First-principles data

| crystal | symmetry | case | functional | remark | result |
|---|---|---|---|---|---|
| Zr2S3Te | Pm | - | rVV10 | - | D(E) averaged from about 0.2 eV below to about 0.2 eV above EF 0.110 states/eV per atom; VRH shear modulus G 19.06 GPa; VRH-averaged elastic modulus E 47.62 GPa; ν (Hill average) 0.249 |
| tetragonal Bi1 Pd1 Ti1 | I4/mmm | - | DFT-r2SCAN | - | DOS at the Fermi level 0.61 per eV per atom |
| tetragonal Co3 Si1(110) surface | I4/mcm | - | DFT-r2SCAN | - | surface energy σ 2.3 J/m² |
| orthorhombic Ga1 O6 Y3 | Cmc21 | hole carriers | HSE06 + SOC | - | thermoelectric power (TEP) at 900 K with doping of 1e+18 per cubic centimetre 767 μV/K; thermoelectric power (TEP) at 900 K with doping of 1e+19 per cubic centimetre 569 μV/K; thermoelectric power (TEP) at 900 K with doping of 1e+20 per cubic centimetre 371 μV/K; thermoelectric power (TEP) at 900 K with doping of 1e+21 per cubic centimetre 178 μV/K |
| monoclinic Ag3 Br2 Cl6 Tl1 | C2/m | - | DFT-HSE06 | - | calculated minimum vertical gap between the valence and conduction bands 0.75 eV |
| CsK2YbCr2O8 | Cm | - | r2SCAN+U | - | net magnetization 0.050 T; degree of spin polarisation at the Fermi energy 100 % |
| tetragonal Au2 V3 | I4/mmm | - | DFT-r2SCAN | - | ΔEf -0.1 eV/atom |
| WC contact to AlAs(110) | - | - | DFT-r2SCAN | - | interface energy per unit area 2.57 J/m² |
| tetragonal Ga1 Ni9 Zn2 | P4/mmm | - | DFT-r2SCAN | - | interband ε2 at 3 eV 8.9; interband ε2 at 5 eV 7.2 |
| Rh2O3(II)-type gallium(III) oxide | - | Li_i, in the growth that favours it most | r2SCAN with HSE06 band edges | - | energy of formation for net charge +1 with the electron chemical potential at the VBM 0.98 eV; energy of formation for net charge 0 with the electron chemical potential at the VBM 5.26 eV |
| monoclinic Br5 Li2 Ni1 | Cm | - | PET-OMat-S (machine-learned potential) | - | mean atomic volume 27 Å³ per atom |
| half-Heusler LiZnP(110)/perovskite YScO3(100), coincidence cell 2 | - | - | r2SCAN+rVV10 | - | interfacial work of separation 1.35 J/m²; minimum interfacial distance 1.89 Å; interface dipole potential 0.464 eV |
| orthorhombic lithium sulphate (Li2SO4) | Cmcm | - | DFT-HSE06 | - | calculated minimum vertical gap between the valence and conduction bands 8.63 eV; calculated Eg (with SOC) 8.31 eV |
| tetragonal Ir2 Pd1 Ti1 | P4/mmm | - | DFT-r2SCAN | - | mean net atomic charge of Ti from Bader analysis 1.63 e; mean net atomic charge of Ir from Bader analysis -0.65 e; mean net atomic charge of Pd from Bader analysis -0.33 e |
| boron trioxide-II | - | Si_B, in the growth that favours it most | r2SCAN with HSE06 band edges | further charges may be stable | defect formation energy at mid-gap 3.15 eV |
| Ir5Zn2GaB2 | P4/mbm | - | DFT-r2SCAN | - | PDOS(EF) of iridium 5d orbitals per eV per atom of Ir 0.26; PDOS(EF) of zinc 3d orbitals per eV per atom of Zn 0.009; PDOS(EF) of gallium 4s orbitals per eV per atom of Ga 0.011; PDOS(EF) of gallium 4p orbitals per eV per atom of Ga 0.17; PDOS(EF) of boron 2p orbitals per eV per atom of B 0.13 |
| trigonal Mn8 Ta3 V1 | P3m1 | double counting: fixed, bands: pbesol, kelvin: 600 | PBEsol+DMFT at 600 K with a fixed double counting, paramagnetic | - | DMFT bandgap Eg in the PM phase 0.0 eV; DMFT mass enhancement 1.79; DMFT electronic specific heat coefficient per formula unit 105.8 mJ/(mol K²); maximum single-axis long-lived local moment of the paramagnetic phase from DMFT 0.97 μ_B; highest DMFT-calculated instantaneous local moment along the quantization axis 2.26 μ_B |
| fcc Al(111)/tetragonal TaP(001) | - | - | r2SCAN+rVV10 | - | minimum interfacial distance 2.65 Å; contact potential difference (CPD) -0.550 eV |
| triclinic Ge1 O6 Si1 Sn1 | P1 | - | WC | - | average electron effective mass 0.49 m0 |
| tetragonal S4 Sc1 Y4 | I4/m | - | DFT-r2SCAN | - | nearest-neighbour Sc–S distance 2.62 Å; nearest-neighbour Y–S distance 2.69 Å |
| Ca2Pd4Ga3Sb | P-4m2 | neutral Ga vacancy (4-fold site), 30-atom cell, from the pure elements | DFT-PBEsol | - | E_form 1.0 eV |
| tetragonal ZnF2(100) contacted by orthorhombic HfSi(001) | - | - | r2SCAN+rVV10 with HSE06 band edges | this method failed a lab check: a barrier's change between two metals on one substrate | electron Schottky barrier 0.804 eV; hole Schottky barrier 5.35 eV |
| CaAsO3 | P-1 | - | r2SCAN shifted to the HSE06 gap | - | static refractive index n(0) 1.78; ε∞ 3.17; RI at 589 nm 1.81; long-wavelength birefringence 0.044; optical anisotropy Δn (589 nm) 0.047; reciprocal dispersive power 41 |
| amorphous Ta94Ga6 oxide | - | - | r2SCAN+rVV10 | a learned potential made the glass; this method failed its lab check; its conductivities tend to be low | thermal conductivity at 300 K from Allen-Feldman theory 0.651 W m-1 K-1; thermal diffusivity (300 K) 0.306 mm²/s |
| tetragonal Al8 Au4 Ge1 La1 | I4/mmm | - | DFT-r2SCAN | - | mean net atomic charge of La from Bader analysis 1.53 e; mean net atomic charge of Au from Bader analysis -3.52 e; mean net atomic charge of Al from Bader analysis 1.80 e; mean net atomic charge of Ge from Bader analysis -1.91 e |
| tetragonal Rh1 Si3 Tb1 | I4mm | - | r2SCAN + SOC | The undoped crystal's own electrons and holes change the coefficient by 10 μV/K or more up to 10²¹ per cm³ at 300 K, up to 10²¹ at 600 K and up to 10²¹ at 900 K, and the second set's often at heavier doping and lower temperature too. Those values hang on the overlap, and on giving electrons and holes the same relaxation time. In the DFT code and without spin-orbit coupling, HSE06 gives these bands no gap | σ/τ (undoped, 300 K) 390 ×10¹⁸ per Ω m s; σ/τ (undoped, 600 K) 390 ×10¹⁸ per Ω m s; σ/τ (undoped, 900 K) 400 ×10¹⁸ per Ω m s |
| monoclinic magnesium pyrovanadate (Mg2V2O7) | C2/c | conduction electrons | HSE06 + SOC | - | thermoelectric power (TEP) at 900 K with doping of 1e+18 per cubic centimetre -810 μV/K; thermoelectric power (TEP) at 900 K with doping of 1e+19 per cubic centimetre -611 μV/K; thermoelectric power (TEP) at 900 K with doping of 1e+20 per cubic centimetre -413 μV/K; thermoelectric power (TEP) at 900 K with doping of 1e+21 per cubic centimetre -213 μV/K |
| Al0.875Ga0.125As0.9375P0.0625/Si0.03125Ge0.96875 heterojunction, (110) orientation, at the in-plane lattice constant of Ge | - | - | HSE06 + SOC | - | hole barrier from the first layer into the second layer -1.191 eV; calculated Eg(first layer) 1.982 eV; calculated Eg(second layer) 0.724 eV |
| Sr2ZnCoO2Se2 | P3m1 | at 300 K | DFT-r2SCAN | - | cubic anharmonic force as a percentage of the harmonic force at classical thermal displacements 21; percentage share of four-phonon interactions in the scattering of heat-conducting phonons 10; percentage of lattice thermal conductivity from wave-like tunnelling 1 |
| monoclinic Ba1 Ge2 Ni3 | C2/m | - | DFT-r2SCAN | - | calculated band gap Eg 0.0 eV |
| monoclinic Mg3 S2 Se2 Te2 Zn3 | C2 | - | MACE-MPA-0 (machine-learned potential) | - | vt (polycrystal) 2.215 km/s; Debye temperature from elastic constants 248.4 K |
| Fe4AlSi3 | P4/mmm | - | DFT-r2SCAN | - | mean E_vac for a set of vacancies 2.04 eV |